First-principles data

| Formula | Symmetry | System | Theory | Surface energy [J/m²] |
|---|---|---|---|---|
| praseodymium rhenium silicide PrRe4Si2 | Cmmm | (010) surface plane, terminated by a half layer of Pr, with Si beneath | r²SCAN | 1.83 |
| Sc2Ni3Be intermetallic | P63/mmc | (10-12) surface plane, spin-paired calculation | r²SCAN | 1.85 |
| NbSeOF7 | Pnma | (110) surface | r2SCAN+rVV10 | 0.17 |
| BaTiV2O8 | P-3m1 | (10-12) surface, ending in O over O | r²SCAN | 0.48 |